We ran r²SCAN on CsKAs [No. 166] and found that its conventional cell volume (hexagonal axes) is 689.9 Å³, its number of formula units Z is 6 and its volume per atom is 38.33 Å³. We ran GFN1-xTB (tight binding) on dhcp Pd and found that its conventional cell volume (4 atoms) is 63.36 Å³. When Mg2Ag3Zn [No. 166] is calculated with GGA-PBE, the conventional cell volume (hexagonal axes) is 338.1 Å³, the number of atoms in the cell is 18 and the volume per atom is 18.78 Å³. We ran r²SCAN on PbVO4 [No. 147] and found that its conventional cell volume is 192.7 Å³ and its number of formula units Z is 2.